formula; symmetry; method; colour parameter L*; CIE a*; CIE b*; C*ab
Ag3Au2Sn; Fddd, #70; r2SCAN; 87; 1; 4; 4
RhCuZnGa; F-43m, #216; r2SCAN; 74; 2; 11; 11